First-principles data

At the r2SCAN+rVV10 level, Nb3SI3Cl4 in P3m1 shows a unit cell volume of 287.8 Å³ and a number of formula units Z of 1.

According to r2SCAN+rVV10, BiInSe2 in P4/mmm has a unit-cell volume (Z = 1) of 107.5 Å³ and a volume per atom of 26.87 Å³.

According to DFT-PBEsol, TaNb2VN4 in P3m1 has a volume of the conventional unit cell (8 atoms) of 81.00 Å³.

At the SOGGA level, AgCdGaTe3 (silver cadmium gallium telluride) in P1 shows a unit cell volume of 185.6 Å³, a number of atoms in the cell of 6 and a volume per atom of 30.94 Å³.